[HSE06] Ag2MgF8 (P21/c): birefringence Δn (λ = 193 nm, HSE06 bands) = 0.213